Calculated properties

r²SCAN gives orthorhombic Y₂CuSn₄ (Amm2, No. 38) a ΔEf of -0.52 eV per atom.
r²SCANh gives cubic Sb₁₂SiO₂₀ (I23, No. 197) a ΔEf of -1.46 eV per atom.
HSE06 predicts that orthorhombic Ca₂MgAs₂ (Cmc2₁, No. 36) has a ΔEf of -1.18 eV per atom.
r²SCAN predicts that tetragonal Ta₁₀NbPd (P4/mmm, No. 123) has a ΔEf of -0.06 eV per atom.
r²SCAN predicts that cubic Y₃₂N₃₁ (Pm3̄m, No. 221) (non-spin-polarized) has a ΔEf of -1.93 eV per atom.
r²SCAN predicts that Pb2SeS3 (Pm) has a ΔEf of -0.38 eV per atom.
r²SCAN+rVV10 gives monoclinic Ga₂PaCl₈ (C2/m, No. 12) a ΔEf of -1.68 eV per atom.
r²SCAN+rVV10 gives trigonal KCdNpCl₆ (P3̄1c, No. 163) a ΔEf of -2.06 eV per atom.
In experiments on Ni3Si (Pm-3m), the formation enthalpy is -149 kJ/mol (298 K). PBEsol gives cubic Ni₃Si (Fm3̄m, No. 225) a ΔEf of -0.44 eV per atom.
r²SCAN predicts that Cd2RuF8 (C2/m) has a ΔEf of -2.22 eV per atom.
r²SCAN predicts that rhombohedral Li₃CuF₆ (R3̄, No. 148) has a ΔEf of -2.59 eV per atom.
r²SCAN gives monoclinic IrSnAs (P2₁/c, No. 14) a ΔEf of -0.34 eV per atom.
r²SCAN+rVV10 predicts that SbAsP2 (Cm) has a ΔEf of 0.06 eV per atom.
r²SCAN gives orthorhombic TiSi₂O₆ (Pbca, No. 61) a ΔEf of -3.10 eV per atom.
PBEsol gives monoclinic Ba₂Ge₂C₃ (C2/m, No. 12) a ΔEf of -0.36 eV per atom.
MACE-MPA-0 (machine-learned potential) gives tetragonal Cs₂KOI (P4/mmm, No. 123) a ΔEf of -1.30 eV per atom.